Simulation summary

V2NiCuSi2 (space group Pmn21) was studied in a learned potential, on a structure that the potential relaxed and DFT didn't, where its V_MLIP (MLIP-relaxed geometry, not DFT-relaxed) equals 12.36 Å^3/atom, its MLFF formation energy E_form of the MLFF-optimised structure without DFT re-optimisation equals -0.424 eV per atom and its MLIP energy above competing phases (MLIP-relaxed structure, no DFT relaxation) equals 37 meV per atom.
Within a learned potential, on a structure that the potential relaxed and DFT didn't, Ti5NbGaSnH2 (space group P4/mmm) is found to have a V_MLIP (MLIP-relaxed geometry, not DFT-relaxed) of 13.89 Å^3/atom, a MLFF formation energy E_form of the MLFF-optimised structure without DFT re-optimisation of -0.380 eV per atom and a MLIP energy above competing phases (MLIP-relaxed structure, no DFT relaxation) of 45 meV per atom.
BiAlTe3 (space group Pnma) was studied in a learned potential, on a structure that the potential relaxed and DFT didn't, where its V_MLIP (MLIP-relaxed geometry, not DFT-relaxed) equals 32.95 Å^3/atom, its MLFF formation energy E_form of the MLFF-optimised structure without DFT re-optimisation equals -0.319 eV per atom and its MLIP energy above competing phases (MLIP-relaxed structure, no DFT relaxation) equals 62 meV per atom.
Within a learned potential, on a structure that the potential relaxed and DFT didn't, La4Co3GeC3 (space group Pm-3n) is found to have a V_MLIP (MLIP-relaxed geometry, not DFT-relaxed) of 18.83 Å^3/atom, a MLFF formation energy E_form of the MLFF-optimised structure without DFT re-optimisation of -0.298 eV per atom and a MLIP energy above competing phases (MLIP-relaxed structure, no DFT relaxation) of 93 meV per atom.